DFT (r2SCAN) gives TiNb4Tc5 in P4/mmm a worst-axis ρ0λ of 15.1 ×10⁻¹⁶ Ω m².
DFT (r2SCAN) predicts that CaAl5 in P6/mmm has a worst-axis ρ0λ of 13.1 ×10⁻¹⁶ Ω m².
DFT (r2SCAN) predicts that LaBaSi in Pnma, no. 62 has a worst-axis ρ0λ of 63.7 ×10⁻¹⁶ Ω m² and a spin polarization P of the electric current of 26 %.
DFT (r2SCAN) predicts that MoV2B4 in Immm, no. 71 has a worst-axis ρ0λ of 12.3 ×10⁻¹⁶ Ω m².
DFT (r2SCAN) predicts that ZnCu3Nb2 in P6_3/mmc, no. 194 has a worst-axis ρ0λ of 20.1 ×10⁻¹⁶ Ω m² and a spin polarization P of the electric current of 1 %.
DFT (r2SCAN) predicts that Ti3NSe in Cmcm, no. 63 has a worst-axis ρ0λ of 20.2 ×10⁻¹⁶ Ω m².
DFT (r2SCAN) gives RuSmGe in P4/nmm, no. 129 a worst-axis ρ0λ of 17.7 ×10⁻¹⁶ Ω m².
DFT (r2SCAN) gives Pt8B2P in C2/m a worst-axis ρ0λ of 21.0 ×10⁻¹⁶ Ω m².
r2SCAN+rVV10 predicts that CrLiK2Se4 in Fddd, no. 70 has a worst-axis ρ0λ of 539 ×10⁻¹⁶ Ω m² and a spin polarization P of the electric current of 100 %.
DFT (r2SCAN) predicts that Mo4V in C2/m, no. 12 has a worst-axis ρ0λ of 8.22 ×10⁻¹⁶ Ω m².
DFT (r2SCAN) gives Ga2YbH2 in P-3m1, no. 164 a worst-axis ρ0λ of 59.0 ×10⁻¹⁶ Ω m².
DFT (r2SCAN) predicts that Sn3Rh4La2 in Cmce, no. 64 has a worst-axis ρ0λ of 31.9 ×10⁻¹⁶ Ω m².
DFT (r2SCAN) predicts that In3Pd2IrY3 in P-62m, no. 189 has a worst-axis ρ0λ of 18.5 ×10⁻¹⁶ Ω m².
DFT (r2SCAN) predicts that FeMo2Ta3 in P4/mmm, no. 123 has a worst-axis ρ0λ of 23.5 ×10⁻¹⁶ Ω m².
DFT (r2SCAN) predicts that PdLa2Ge3 in Fmmm, no. 69 has a worst-axis ρ0λ of 30.0 ×10⁻¹⁶ Ω m².
DFT (r2SCAN) gives InRhNiLa in Pmma, no. 51 a worst-axis ρ0λ of 14.1 ×10⁻¹⁶ Ω m².